Computed values

[r2SCAN+rVV10] tetragonal ZnSr2O2Br2 (I4/mmm): conventional cell volume = 273.4 Å³, number of formula units Z = 2
[GGA-PBEsol] trigonal GaIn2ScN4 (P3m1): conventional cell volume = 113.0 Å³, number of formula units Z = 1
[N12] orthorhombic Al4GaN5 (Imm2): conventional cell volume = 206.4 Å³, number of atoms in the cell = 20, volume per atom = 10.32 Å³
[DFT-LDA] PbSnSSe (P2/m): conventional cell volume = 206.5 Å³, number of formula units Z = 2
[optB88-vdW] rhombohedral TiBr2 (R3m): conventional cell volume (hexagonal axes, Z = 3) = 209.3 Å³
[r²SCAN] orthorhombic HgAg2Yb3Ge3 (Ima2): conventional cell volume = 760.3 Å³, number of atoms in the cell = 36, volume per atom = 21.12 Å³
[GFN1-xTB (tight binding)] monoclinic SnGe (P2/c): conventional cell volume = 81.09 Å³, number of formula units Z = 2
[r²SCAN] trigonal Al6PtCoNb4 (P-3m1): conventional cell volume = 181.3 Å³, number of atoms in the cell = 12, volume per atom = 15.11 Å³
[r²SCAN] orthorhombic In3Au2PtSc2Y (Amm2): conventional cell volume (Z = 2) = 376.4 Å³, volume per atom = 20.91 Å³
[r²SCAN] tetragonal AlGa2Hf (I4/mmm): conventional cell volume = 133.7 Å³, number of formula units Z = 2
[SevenNet-0 (machine-learned potential)] trigonal InPdAu2Cu (P3m1): conventional cell volume = 93.08 Å³, number of atoms in the cell = 5, volume per atom = 18.62 Å³
[GGA-PBEsol] cubic LuSr2PO6 (Fm-3m): conventional cell volume = 465.2 Å³, number of formula units Z = 4, volume per atom = 11.63 Å³